Computed values

Compound  Symmetry  System  Theory  Remark  Result
2H-tungsten(IV) selenide  P6₃/mmc  Ir_W  r2SCAN+rVV10 with HSE06 band edges  further charges may be stable  no-phonon line energy for electron trapping by the defect in charge state +1 0.82 eV; Franck-Condon shift d_FC for capture of an electron by a center of charge +1 0.09 eV; mean phonon energy ħω for electron capture at q = +1 18 meV; lower bound to the Huang-Rhys S factor for electron capture at a centre in charge state +1 5.1; classical ΔE_b for nonradiative electron capture at charge +1 1.47 eV; vertical emission energy for radiative electron capture by the +1 state 0.73 eV
triclinic Hf₂ON₂  P1  Nb_Hf, Wyck. 1a, frac. coords. 0.51 0.0 0.49  r2SCAN with HSE06 band edges  -  zero-phonon line energy E_ZPL for capture of a hole by the defect with charge 0 2.50 eV; E_rel (h⁺ capture at q = 0) 0.59 eV; avg. phonon energy (h⁺ capture at q = 0) 70 meV; lower bound on the Huang–Rhys factor S for hole capture in charge state 0 8.4; peak photon energy emitted if hole capture by the 0 charge state is radiative 1.91 eV
cubic Nb₃Sb₂Te₅  I-43m  N_Te, Wyckoff position 12d at (0.25, 0.5, 0)  r2SCAN with HSE06 band edges  further charges may be stable  zero-phonon line energy E_ZPL for capture of a hole by the defect with charge -1 0.81 eV; E_rel (h⁺ capture at q = -1) 0.04 eV; peak photon energy emitted if hole capture by the -1 charge state is radiative 0.77 eV; FWHM at 300 K of the luminescence from hole capture by a centre of charge -1 0.11 eV
trigonal AgScP₂Se₆  P-31c  Vac_P  r2SCAN+rVV10 with HSE06 band edges  -  no-phonon line energy for electron trapping by the defect in charge state 0 1.21 eV; Franck-Condon shift d_FC for capture of an electron by a center of charge 0 0.34 eV; mean phonon energy ħω for electron capture at q = 0 24 meV; classical ΔE_b for nonradiative electron capture at charge 0 0.56 eV; vertical emission energy for radiative electron capture by the 0 state 0.87 eV; emission FWHM at 300 K for electron capture in charge state 0 0.32 eV
BaGeF6  R-3m  interstitial F  r2SCAN with HSE06 band edges  -  no-phonon line energy for electron trapping by the defect in charge state 0 5.23 eV; Franck-Condon shift d_FC for capture of an electron by a center of charge 0 2.75 eV; vertical emission energy for radiative electron capture by the 0 state 2.48 eV; emission FWHM at 300 K for electron capture in charge state 0 0.99 eV
monoclinic Ca₃Al₂As₄  C2/c  O_As, frac. coords [0.15, 0.09, 0.94], Wyckoff symbol 8f  r2SCAN with HSE06 band edges  further charges may be stable  zero-phonon line energy E_ZPL for capture of a hole by the defect with charge -1 1.13 eV; E_rel (h⁺ capture at q = -1) 0.58 eV; avg. phonon energy (h⁺ capture at q = -1) 34 meV; lower bound on the Huang–Rhys factor S for hole capture in charge state -1 17.2; classical barrier for nonradiative hole capture in charge state -1 0.13 eV; peak photon energy emitted if hole capture by the -1 charge state is radiative 0.55 eV
cubic calcium hexafluoroplumbate(IV) (CaPbF₆)  Fm-3m  Li_Ca  r2SCAN with HSE06 band edges  further charges may be stable  no-phonon line energy for electron trapping by the defect in charge state 0 3.25 eV; Franck-Condon shift d_FC for capture of an electron by a center of charge 0 2.02 eV; mean phonon energy ħω for electron capture at q = 0 37 meV; lower bound to the Huang-Rhys S factor for electron capture at a centre in charge state 0 54.2; classical ΔE_b for nonradiative electron capture at charge 0 0.19 eV; vertical emission energy for radiative electron capture by the 0 state 1.23 eV
monoclinic C₁₈H₆F₆N₂O₄  P2₁/c  Vac_O, on the 4e position, fractional coordinates 0.18, 0.66, 0.31  r2SCAN+rVV10 with HSE06 band edges  -  zero-phonon line energy E_ZPL for capture of a hole by the defect with charge -1 2.66 eV; E_rel (h⁺ capture at q = -1) 0.40 eV; avg. phonon energy (h⁺ capture at q = -1) 137 meV; peak photon energy emitted if hole capture by the -1 charge state is radiative 2.26 eV; FWHM at 300 K of the luminescence from hole capture by a centre of charge -1 0.55 eV
zinc(II) oxide (ZnO)  -  Cᵢ  r2SCAN with HSE06 band edges  further charges may be stable  zero-phonon line energy E_ZPL for capture of a hole by the defect with charge +1 1.45 eV; E_rel (h⁺ capture at q = +1) 0.81 eV
orthorhombic Mg₈B₅N₁₀I  Imma  Vac_B, Wyckoff site 8h, x = 0, y = 0.11, z = 0.1  r2SCAN with HSE06 band edges  -  zero-phonon line energy E_ZPL for capture of a hole by the defect with charge +1 2.08 eV; classical barrier for nonradiative hole capture in charge state +1 0.00 eV
α-aluminium oxide  -  Vac_Al  HSE06 hybrid DFT  -  no-phonon line energy for electron trapping by the defect in charge state -2 5.69 eV; Franck-Condon shift d_FC for capture of an electron by a center of charge -2 1.58 eV; mean phonon energy ħω for electron capture at q = -2 81 meV; lower bound to the Huang-Rhys S factor for electron capture at a centre in charge state -2 19.4; classical ΔE_b for nonradiative electron capture at charge -2 2.68 eV; vertical emission energy for radiative electron capture by the -2 state 4.11 eV
orthorhombic Ca₄(CN₂)N₂  Pnma  Vac_Ca, direct coordinates 0.38 0.25 0.88, Wyckoff symbol 4c  r2SCAN with HSE06 band edges  -  no-phonon line energy for electron trapping by the defect in charge state -1 1.48 eV; Franck-Condon shift d_FC for capture of an electron by a center of charge -1 0.50 eV; mean phonon energy ħω for electron capture at q = -1 52 meV; lower bound to the Huang-Rhys S factor for electron capture at a centre in charge state -1 9.7; classical ΔE_b for nonradiative electron capture at charge -1 0.47 eV; vertical emission energy for radiative electron capture by the -1 state 0.97 eV
pyrochlore thulium dititanate  -  Tiᵢ  r2SCAN with HSE06 band edges  -  zero-phonon line energy E_ZPL for capture of a hole by the defect with charge +3 3.18 eV; E_rel (h⁺ capture at q = +3) 0.94 eV; avg. phonon energy (h⁺ capture at q = +3) 71 meV; lower bound on the Huang–Rhys factor S for hole capture in charge state +3 13.2; peak photon energy emitted if hole capture by the +3 charge state is radiative 2.24 eV
Ag2F2O6Se2Zr  No. 64  thulium-on-silver substitution, on the 8d position, fractional coordinates 0.22, 0, 0  r2SCAN with HSE06 band edges  further charges may be stable  zero-phonon line energy E_ZPL for capture of a hole by the defect with charge 0 2.01 eV; E_rel (h⁺ capture at q = 0) 1.07 eV; avg. phonon energy (h⁺ capture at q = 0) 53 meV; classical barrier for nonradiative hole capture in charge state 0 0.21 eV; peak photon energy emitted if hole capture by the 0 charge state is radiative 0.94 eV; FWHM at 300 K of the luminescence from hole capture by a centre of charge 0 0.64 eV
orthorhombic BaP₁₀  Cmc2₁  O_P, Wyck. 4a, frac. coords. 0 0.19 0.58  r2SCAN with HSE06 band edges  -  no-phonon line energy for electron trapping by the defect in charge state 0 1.09 eV; Franck-Condon shift d_FC for capture of an electron by a center of charge 0 0.22 eV; mean phonon energy ħω for electron capture at q = 0 30 meV; lower bound to the Huang-Rhys S factor for electron capture at a centre in charge state 0 7.3; classical ΔE_b for nonradiative electron capture at charge 0 0.85 eV; vertical emission energy for radiative electron capture by the 0 state 0.87 eV
cubic Cd₃ZnTe₄  P-43m  Teᵢ  r2SCAN+rVV10 with HSE06 band edges  -  no-phonon line energy for electron trapping by the defect in charge state +1 1.38 eV; Franck-Condon shift d_FC for capture of an electron by a center of charge +1 0.15 eV; mean phonon energy ħω for electron capture at q = +1 17 meV; lower bound to the Huang-Rhys S factor for electron capture at a centre in charge state +1 8.8; classical ΔE_b for nonradiative electron capture at charge +1 2.52 eV; vertical emission energy for radiative electron capture by the +1 state 1.23 eV
B-tantalum(V) oxide  -  Siᵢ  HSE06 hybrid DFT  -  zero-phonon line energy E_ZPL for capture of a hole by the defect with charge +3 3.92 eV; E_rel (h⁺ capture at q = +3) 1.00 eV; avg. phonon energy (h⁺ capture at q = +3) 81 meV; lower bound on the Huang–Rhys factor S for hole capture in charge state +3 12.3; classical barrier for nonradiative hole capture in charge state +3 2.12 eV; peak photon energy emitted if hole capture by the +3 charge state is radiative 2.92 eV
orthorhombic Li₄CaB₁₀O₁₆(OH)₄  Pnc2  Li_Ca  r2SCAN with HSE06 band edges  further charges may be stable  no-phonon line energy for electron trapping by the defect in charge state 0 4.89 eV; Franck-Condon shift d_FC for capture of an electron by a center of charge 0 1.91 eV; mean phonon energy ħω for electron capture at q = 0 140 meV; classical ΔE_b for nonradiative electron capture at charge 0 1.15 eV; vertical emission energy for radiative electron capture by the 0 state 2.97 eV; emission FWHM at 300 K for electron capture in charge state 0 1.22 eV
orthorhombic Sr₄RhTaO₈  Cmmm  Vac_Rh  r2SCAN with HSE06 band edges  further charges may be stable  no-phonon line energy for electron trapping by the defect in charge state -2 2.42 eV; Franck-Condon shift d_FC for capture of an electron by a center of charge -2 0.67 eV; mean phonon energy ħω for electron capture at q = -2 73 meV; lower bound to the Huang-Rhys S factor for electron capture at a centre in charge state -2 9.1; classical ΔE_b for nonradiative electron capture at charge -2 1.16 eV; vertical emission energy for radiative electron capture by the -2 state 1.76 eV
weberite-type Y₃TaO₇  C222₁  Gd_Y, Wyck. 4a, frac. coords. -0.03 0 0  r2SCAN with HSE06 band edges  Its formation energy is below zero at every Fermi level, so either the crystal takes up this defect in bulk, or a competing phase that would limit it isn't listed  zero-phonon line energy E_ZPL for capture of a hole by the defect with charge -2 4.05 eV; E_rel (h⁺ capture at q = -2) 1.02 eV; avg. phonon energy (h⁺ capture at q = -2) 53 meV; lower bound on the Huang–Rhys factor S for hole capture in charge state -2 19.1; classical barrier for nonradiative hole capture in charge state -2 2.25 eV; peak photon energy emitted if hole capture by the -2 charge state is radiative 3.03 eV
In3AlSb4  I-42m  O on Sb's site  r2SCAN+rVV10 with HSE06 band edges  -  zero-phonon line energy E_ZPL for capture of a hole by the defect with charge 0 0.59 eV; E_rel (h⁺ capture at q = 0) 0.37 eV; avg. phonon energy (h⁺ capture at q = 0) 12 meV; lower bound on the Huang–Rhys factor S for hole capture in charge state 0 30.0; classical barrier for nonradiative hole capture in charge state 0 0.03 eV
orthorhombic InAl₄Sb₅  Imm2  Sb_In  r2SCAN+rVV10 with HSE06 band edges  -  no-phonon line energy for electron trapping by the defect in charge state +1 0.92 eV; Franck-Condon shift d_FC for capture of an electron by a center of charge +1 0.12 eV; mean phonon energy ħω for electron capture at q = +1 23 meV; lower bound to the Huang-Rhys S factor for electron capture at a centre in charge state +1 5.1; classical ΔE_b for nonradiative electron capture at charge +1 1.38 eV; vertical emission energy for radiative electron capture by the +1 state 0.81 eV
1T-hafnium disulphide  P-3m1  W_Hf  DD-RSH-CAM  -  zero-phonon line energy E_ZPL for capture of a hole by the defect with charge -1 1.10 eV; E_rel (h⁺ capture at q = -1) 0.41 eV; avg. phonon energy (h⁺ capture at q = -1) 34 meV; lower bound on the Huang–Rhys factor S for hole capture in charge state -1 12.1; classical barrier for nonradiative hole capture in charge state -1 0.29 eV; peak photon energy emitted if hole capture by the -1 charge state is radiative 0.69 eV
monoclinic SrLaMgTaO₆  Pc  Vac_O, Wyck. 2a, frac. coords. 0.0 0.48 0.79  r2SCAN with HSE06 band edges  -  zero-phonon line energy E_ZPL for capture of a hole by the defect with charge +1 3.54 eV; E_rel (h⁺ capture at q = +1) 1.03 eV; avg. phonon energy (h⁺ capture at q = +1) 52 meV; lower bound on the Huang–Rhys factor S for hole capture in charge state +1 19.7; peak photon energy emitted if hole capture by the +1 charge state is radiative 2.51 eV
Ca2HfO4  Pbam  V on Hf's site  r2SCAN with HSE06 band edges  -  no-phonon line energy for electron trapping by the defect in charge state +1 3.28 eV; Franck-Condon shift d_FC for capture of an electron by a center of charge +1 1.22 eV; mean phonon energy ħω for electron capture at q = +1 70 meV; lower bound to the Huang-Rhys S factor for electron capture at a centre in charge state +1 17.5; classical ΔE_b for nonradiative electron capture at charge +1 0.87 eV; vertical emission energy for radiative electron capture by the +1 state 2.06 eV
monoclinic CdZn₂Te₃  Cc  Znᵢ  r2SCAN+rVV10 with HSE06 band edges  -  zero-phonon line energy E_ZPL for capture of a hole by the defect with charge +1 1.27 eV; E_rel (h⁺ capture at q = +1) 0.33 eV; peak photon energy emitted if hole capture by the +1 charge state is radiative 0.94 eV; FWHM at 300 K of the luminescence from hole capture by a centre of charge +1 0.31 eV
tetragonal Mg₂SnSiP₄  I-4  O_P  r2SCAN with HSE06 band edges  -  zero-phonon line energy E_ZPL for capture of a hole by the defect with charge -1 1.28 eV; E_rel (h⁺ capture at q = -1) 0.42 eV; avg. phonon energy (h⁺ capture at q = -1) 29 meV; lower bound on the Huang–Rhys factor S for hole capture in charge state -1 14.4; classical barrier for nonradiative hole capture in charge state -1 0.45 eV; peak photon energy emitted if hole capture by the -1 charge state is radiative 0.87 eV
tetragonal Cu₂InAlTe₄  I-42m  Sn_In  r2SCAN+rVV10 with HSE06 band edges  -  zero-phonon line energy E_ZPL for capture of a hole by the defect with charge 0 0.65 eV; E_rel (h⁺ capture at q = 0) 0.15 eV; avg. phonon energy (h⁺ capture at q = 0) 21 meV; lower bound on the Huang–Rhys factor S for hole capture in charge state 0 7.4; classical barrier for nonradiative hole capture in charge state 0 0.40 eV; peak photon energy emitted if hole capture by the 0 charge state is radiative 0.50 eV
trigonal HgCdTe₂  P3m1  Te_Hg  r2SCAN+rVV10 with HSE06 band edges  further charges may be stable  no-phonon line energy for electron trapping by the defect in charge state +1 0.39 eV; Franck-Condon shift d_FC for capture of an electron by a center of charge +1 0.36 eV; mean phonon energy ħω for electron capture at q = +1 12 meV; classical ΔE_b for nonradiative electron capture at charge +1 0.00 eV
monoclinic dibarium trisilicate (Ba₂Si₃O₈)  P2₁/c  Vac_O, on the 4e position, fractional coordinates 0.23, 0.23, 0.48  r2SCAN with HSE06 band edges  further charges may be stable  no-phonon line energy for electron trapping by the defect in charge state +1 3.22 eV; Franck-Condon shift d_FC for capture of an electron by a center of charge +1 1.40 eV; mean phonon energy ħω for electron capture at q = +1 68 meV; lower bound to the Huang-Rhys S factor for electron capture at a centre in charge state +1 20.7; classical ΔE_b for nonradiative electron capture at charge +1 0.59 eV; vertical emission energy for radiative electron capture by the +1 state 1.82 eV
orthorhombic scandium orthotantalate (ScTaO₄)  Pnc2  Cl_O, direct coordinates 0.19 0.21 0.29, Wyckoff symbol 4c  r2SCAN with HSE06 band edges  further charges may be stable  zero-phonon line energy E_ZPL for capture of a hole by the defect with charge 0 4.60 eV; E_rel (h⁺ capture at q = 0) 0.83 eV; avg. phonon energy (h⁺ capture at q = 0) 82 meV; lower bound on the Huang–Rhys factor S for hole capture in charge state 0 10.1; classical barrier for nonradiative hole capture in charge state 0 4.27 eV; peak photon energy emitted if hole capture by the 0 charge state is radiative 3.77 eV
monoclinic Ac₃Si₂S₈I  C2/c  Vac_Si  r2SCAN+rVV10 with HSE06 band edges  further charges may be stable  zero-phonon line energy E_ZPL for capture of a hole by the defect with charge -1 2.10 eV; E_rel (h⁺ capture at q = -1) 1.58 eV